tetragonal KMgP (P4/nmm, No. 129) by HSE06 -> calculated energy band gap 2.50 eV
LuBiO3 (C2/c) by HSE06 -> calculated energy band gap 4.10 eV
orthorhombic Mn₄GeP (Pnma, No. 62) by r²SCAN -> calculated energy band gap 0.00 eV
orthorhombic TiV₂Mn (Immm, No. 71), (100) slab, 8.8 Å film by PBEsol -> calculated energy band gap 0.00 eV
baryte (BaSO₄) by r²SCAN -> calculated energy band gap 7.02 eV
triclinic C₂₃H₁₄O (P-1, No. 2) by HSE06 -> calculated energy band gap 2.49 eV
monoclinic Ca₂Yb(BO₃)₂ (C2/m, No. 12) by HSE06 -> calculated energy band gap 1.23 eV
orthorhombic Ti₂BN (Cmcm, No. 63), (001) slab, 7.5 Å film by HISS -> calculated energy band gap 0.00 eV
GaAl7Sb2As6 (Pm) by r²SCAN -> calculated energy band gap 1.14 eV
hexagonal Cs₆K₃GaSb₄ (P6₃/mmc, No. 194) by HSE06 -> calculated energy band gap 1.40 eV
Sn2OBrF (Cmme) by r²SCAN -> calculated energy band gap 1.97 eV
orthorhombic Al₃GaP₂As₂ (Amm2, No. 38), +0.8% uniaxial strain along [100] by r2SCAN-L -> calculated energy band gap 1.51 eV
Ga2SiSe (I-42d) by r²SCAN -> calculated energy band gap 1.37 eV
tetragonal PrBiO₂Cl₂ (P4mm, No. 99) by HSE06 (remark: 4f levels left out) -> calculated energy band gap 3.59 eV
L10 CoPt (P4/mmm, No. 123), +1.2% uniaxial strain along [110] by BEEF-vdW -> calculated energy band gap 0.00 eV; vs expt.: unstrained CoPt (phase not stated): band gap 0 eV (metallic, no gap)
Te2As2S (R-3m) by HISS+SOC -> calculated energy band gap 0.97 eV